First-principles data

PET-OMAD-S+D3(BJ) (machine-learned potential) run on SnO (Pmn2₁, #31) (remark: doubtful: it relaxed to a cell whose proportions differ from the given one's by over 8%) finished: conventional cell volume = 66.09 Å³, number of atoms in the cell = 4
r²SCAN+rVV10 run on CdMg2O3 (P3m1) finished: unit-cell volume (Z = 1) = 78.77 Å³
r2SCAN run on Na2CaSiO4 (I-4) finished: cell volume = 226.6 Å³, number of atoms in the cell = 16
MS2 run on CeNaP₂Se₆ (P2₁/c, #14) finished: cell volume V = 1033 Å³, number of atoms in the cell = 40
PBEsol run on CrLiS₂ (C2/m, #12) finished: volume of the conventional unit cell (8 atoms) = 119.3 Å³
PBEsol run on V2Zn2C (R-3m) finished: cell volume V (hexagonal axes) = 182.5 Å³, number of formula units Z = 3, volume per atom = 12.17 Å³
PET-OMat-S (machine-learned potential) run on Si7C6Ge (Imm2) finished: cell volume (28 atoms) = 324.4 Å³
HSE06+D3 run on Mo₂KO₄F₅ (C2, #5) finished: cell volume = 417.8 Å³, number of atoms in the cell = 24, volume per atom = 17.41 Å³
optB86b-vdW run on TiZrCN (P4mm) finished: conventional cell volume = 90.06 Å³, number of formula units Z = 2
r2SCAN run on Sr₃Ba₄ (I4/mmm, #139) finished: volume of the conventional unit cell (14 atoms) = 879.3 Å³, volume per atom = 62.81 Å³
r2SCAN run on CoFeN2 (I-42d) finished: conventional cell volume (16 atoms) = 164.3 Å³
HSE06 run on Ni₅ZrO₁₀B₂ (Pmc2₁, #26) finished: unit-cell volume = 356.0 Å³, number of atoms in the cell = 36
PBEsol run on MoTiSr₂BaO₈ (R3m, #160) finished: conventional cell volume (hexagonal axes) = 601.6 Å³, number of atoms in the cell = 39
r2SCAN run on Hg₂LuNaO₄ (C2/m, #12) finished: volume of the conventional unit cell = 249.4 Å³, number of atoms in the cell = 16
PBEsol run on tetragonal WSi₂ (I4/mmm, #139) finished: unit-cell volume = 80.16 Å³, number of formula units Z = 2, volume per atom = 13.36 Å³
PET-OMat-S (machine-learned potential) run on Lu₄P₃Sb (Cmmm, #65) finished: unit cell volume = 367.1 Å³, number of formula units Z = 2
r²SCAN+rVV10 run on YRbTe₂ (P6₃/mmc, #194) finished: unit cell volume (8 atoms) = 294.3 Å³, volume per atom = 36.79 Å³
rev-vdW-DF2 run on WTiS2Se2 (P3m1) finished: cell volume (Z = 1) = 117.4 Å³, volume per atom = 19.56 Å³
r2SCAN run on SnIn₂CuBa (I4mm, #107) finished: unit-cell volume = 265.0 Å³, number of formula units Z = 2
PBEsol run on ZrSiC2 (P63mc) finished: unit cell volume (Z = 2) = 105.1 Å³, volume per atom = 13.13 Å³
LDA run on PtMgO₃ (Cmcm, #63) finished: volume of the conventional unit cell (20 atoms) = 196.0 Å³, volume per atom = 9.801 Å³
r2SCAN run on Ta₂SnSe₄ (Imm2, #44) finished: conventional cell volume (Z = 2) = 335.3 Å³
BEEF-vdW run on SnK₂SeTe (P2₁/m, #11) finished: conventional cell volume = 418.7 Å³, number of formula units Z = 2, volume per atom = 41.87 Å³
HSE06 run on Cu3Au-type Cu₃Pt finished: unit cell volume (4 atoms) = 51.20 Å³